Calculated properties

crystal & space group & system & experimental value & functional & result \\
\hline
Mg$_5$Rh$_6$In & Immm, #71 & - & - & DFT (r2SCAN) & unscreened plasma frequency 6.09 eV; RMS Fermi velocity 7.00 ×10⁵ m/s; interconnect figure of merit ρλ 9.62 ×10⁻¹⁶ Ω m²; lowest plasma frequency ω$_p$ 6.07 eV; largest intraband plasma frequency 6.12 eV; ρλ product along the best axis 9.42 ×10⁻¹⁶ Ω m² \\
EuHgPb & P63mc & - & - & DFT (r2SCAN) & shear modulus μ 23.7 GPa; Young's modulus (Y) 60.1 GPa; negative ratio of transverse to axial strain 0.27; crystallographic density D$_x$ 10.6 g/cm^3; bulk modulus 41.3 GPa; elastic anisotropy index Aᵁ 0.44 \\
MnSb$_2$H$_4$F$_{16}$ & P$\bar{1}$, #2 & - & - & r2SCAN+U+rVV10 & electron effective mass for density of states calculations 0.55 m_0; effective density of states in the conduction band at room temperature 1e+19 per cm³; ΔE to next CB (same spin) 0.77 eV; energy distance to the bottom of the conduction band of opposite spin 0.07 eV; m$_h$* (DOS) 13 m_0; effective density of states at the valence band edge at room temperature 1.2e+21 per cm³ \\
InSeS & P2$_1$/c, #14 & - & - & r2SCAN+rVV10 & average In vibrational frequency ω$_{av}$ 117 cm-1; average Se vibrational frequency ω$_{av}$ 145 cm-1; average S vibrational frequency ω$_{av}$ 230 cm-1 \\
Sr$_2$NiPuO$_6$ & P2$_1$/c, #14 & - & - & r2SCAN+U & E_above_hull 11 meV/atom; crystallographic density D$_x$ 7.15 g/cm^3 \\
Sr$_2$YS$_3$ & P$\bar{3}$m1, #164 & - & - & DFT (PBEsol) & min. optical phonon freq. at Γ (imag. as negative) 102.7 cm-1; 300 K lattice-scattering resistivity in the basal plane 25.18 micro-ohm cm; phonon contribution to the c-axis resistivity at room temperature 108.1 micro-ohm cm; electron-phonon coupling constant λ 0.252; electron mean free path (EMFP) at room temperature 9.021 nm \\
C$_4$H$_3$N$_3$O$_4$Zn & Pca2$_1$, #29 & - & - & r2SCAN+rVV10 & E_above_hull 388 meV/atom; E$_{coh}$ 4.78 eV atom⁻¹; crystallographic density D$_x$ 2.18 g/cm^3 \\
MoPt$_5$Zn$_4$ & P4/mmm, #123 & - & - & DFT (r2SCAN) & unscreened plasma frequency 5.67 eV; RMS Fermi velocity 7.55 ×10⁵ m/s; interconnect figure of merit ρλ 12.5 ×10⁻¹⁶ Ω m²; lowest plasma frequency ω$_p$ 4.76 eV; largest intraband plasma frequency 6.08 eV; ρλ product along the best axis 11.0 ×10⁻¹⁶ Ω m² \\
TiV$_2$Mo & P4/mmm, #123 & - & - & DFT (r2SCAN) & computed energy band gap 0.00 eV \\
half-Heusler YPdSb & F-43m & holes & - & HSE06+SOC & peak τ-scaled power factor σS²/τ at room temperature 3.9 ×10¹⁰ W/(m K² s); peak τ-scaled power factor σS²/τ at 600 K 12 ×10¹⁰ W/(m K² s); peak τ-scaled power factor σS²/τ at 900 K 25 ×10¹⁰ W/(m K² s) \\
Pu2RuPb & P4/mmm & - & - & DFT (r2SCAN) & magnetic moment 0.00 μB/atom \\
YCo$_2$Ge$_2$ & I4/mmm, #139 & - & - & DFT (r2SCAN) & formation enthalpy -0.56 eV atom⁻¹ \\
Mn2Ni9As & P4/mmm & - & - & DFT (r2SCAN) & principal EFG component V$_{zz}$ at the Mn site 0.36 ×10²¹ V/m²; quadrupole asymmetry parameter for manganese 0.00; Mn NQCC (absolute value) 2.84 MHz; Mn NQR frequency ν$_{NQR}$ (highest line) 0.853 MHz; principal EFG component V$_{zz}$ at the As site 1.95 ×10²¹ V/m²; quadrupole asymmetry parameter for arsenic 0.00 \\
skutterudite cobalt triarsenide & - & - & band gap 0.18 eV (polycrystal, approximate, thermal activation, hot-pressed, Hall coefficient vs temperature) & hybrid DFT (HSE06) & computed energy band gap 0.61 eV \\
Ti3Ir2CuGaAl2 & Amm2 & - & - & DFT (r2SCAN) & DOS at E$_F$ with SOC 0.30 per eV per atom \\
TiCrF6 & #2 & - & - & r2SCAN+U & Cr RMS displacement per axis at 0 K 0.038 Å; Ti RMS displacement per axis at 0 K 0.040 Å; F RMS displacement per axis at 0 K 0.063 Å \\